Calculated properties

RhVNb$_{2}$ [Ama2, orthorhombic] by PBEsol+DMFT → Sommerfeld constant 9.996 mJ/(mol K²)
GaZn$_{3}$Pt$_{4}$Ba$_{2}$ [P$\bar{4}$m2, tetragonal] by r2SCAN → energy above the ground-state hull 45 meV per atom, energy of cohesion 4.14 eV atom⁻¹, N(E$_{F}$) 0.42 per eV per atom, bare Sommerfeld coefficient 9.9 mJ/(mol K²), density ρ 10.6 g/cm^3, formation energy per atom including spin-orbit coupling -0.708 eV atom⁻¹